First-principles data

HSE06+BSE predicts that hexagonal LiO (P63/mmc) (+1% biaxial strain in the (11-20) plane) has an exciton binding energy (lowest direct state) of 2.559 eV.
HSE06+BSE predicts that tetragonal CHN (I4mm) (at 4 GPa) has an exciton binding energy (lowest direct state) of 2.805 eV, a spectral position of the lowest-energy bright exciton of 6.005 eV and a BSE refractive index at 589 nm of 1.769.
HSE06+BSE predicts that C4H5BrN2O (P-1) (at p = 4 GPa) has an exciton binding energy (lowest direct state) of 0.830 eV and a BSE refractive index at 589 nm of 1.991.
HSE06+BSE predicts that Br1 H4 I1 Li1 Na1 O2 (Pm) has an exciton binding energy (lowest direct state) of 0.527 eV, a spectral position of the lowest-energy bright exciton of 4.407 eV and a BSE refractive index at 589 nm of 1.871.